DFT results

tetragonal double perovskite WCdSr2O6 / PBE0 / conventional cell volume (20 atoms) 272.2 Å³
ZnIn2Se4 (space group C2) / DFT (PBEsol) / unit-cell volume (Z = 2) 371.2 Å³
CdCu2Sr2O2S2 (space group I4/mmm) / DFT (r2SCAN) / conventional cell volume 307.2 Å³ / number of atoms in the cell 18
PbIn2O4 (lead indium oxide) (space group R-3m) / rev-vdW-DF2 / unit cell volume (hexagonal axes, 21 atoms) 343.0 Å³ / volume per atom 16.33 Å³